DFT results

Formula & Symmetry & Case & Theory & Result \\
\hline
Ho3GaS6 & Cmc21 & (110) surface, ending in S over Ho, S and S & r²SCAN & surface relaxation Δz of the outer S atoms (relative to the slab center, outward positive) 0.05 Å \\
Sc$_{3}$RuSi$_{3}$ & Pnma & (100)-oriented surface, outermost layer Sc, subsurface RuSi & r²SCAN & surface relaxation Δz of the outer Sc atoms (relative to the slab center, outward positive) 0.09 Å \\
SrPtAs & P63/mmc & (10-10) surface, ending in As (out of PtAs) over Pt (out of PtAs) and 2 Sr & r²SCAN & surface relaxation Δz of the outer As atoms (relative to the slab center, outward positive) -0.20 Å \\
V5Ge3 & P63/mcm & (10-11) surface, ending in half a plane of V over Ge, V, VGe, V, Ge, 2 V and Ge & r²SCAN & surface relaxation Δz of the outer V atoms (relative to the slab center, outward positive) -0.92 Å \\